First-principles data

- VSb2 in I4/mcm, fixed TiSb2 cell: GGA-PBE magnetization M 0.08 Bohr magnetons per atom
- Cs2ZnS2 in Ibam: r2SCAN+rVV10 magnetization M 0.00 Bohr magnetons per atom